DFT (PBE) run on zircon-type yttrium chromate(V) finished: unit cell volume = 322.8 Å³, number of atoms in the cell = 24, volume per atom = 13.45 Å³
DFT (PBEsol) run on VNb2TaO10 (Amm2, No. 38) finished: unit cell volume (Z = 2) = 455.9 Å³
DFT (r2SCAN) run on Al2Pd2VTa (P-4m2, No. 115) finished: unit cell volume = 104.3 Å³, number of atoms in the cell = 6, volume per atom = 17.38 Å³
r2SCAN0 run on Na2Be4B4O11 (P1, No. 1) finished: unit cell volume = 1581 Å³, number of formula units Z = 8
r2SCAN+rVV10 run on SnMgK2Po4 (I-42m, No. 121) finished: unit cell volume (Z = 2) = 574.7 Å³
DFT (r2SCAN) run on SrP (C2/m, No. 12) finished: unit cell volume = 502.9 Å³, number of atoms in the cell = 16
r2SCAN+rVV10 run on HgBi2Pb2Te5 (P-3m1, No. 164) finished: unit cell volume = 347.9 Å³, number of atoms in the cell = 10, volume per atom = 34.79 Å³
MACE-MPA-0 (machine-learned potential) run on Ta3WN4 (Imm2) finished: unit cell volume = 169.8 Å³, number of atoms in the cell = 16
DFT (r2SCAN) run on Pt2AgO4 (R-3m, No. 166) finished: unit cell volume (hexagonal axes) = 539.7 Å³, number of atoms in the cell = 42, volume per atom = 12.85 Å³
DFT (LDA) run on RuFeB2 (Imm2, No. 44) finished: unit cell volume = 72.89 Å³, number of atoms in the cell = 8
DFT (PBEsol) run on RuLaAsO (P4/nmm, No. 129) finished: unit cell volume = 141.0 Å³, number of atoms in the cell = 8, volume per atom = 17.63 Å³
LAK run on SnGa4Ba4Se12 (P-42_1c, No. 114) finished: unit cell volume = 1293 Å³, number of atoms in the cell = 42, volume per atom = 30.78 Å³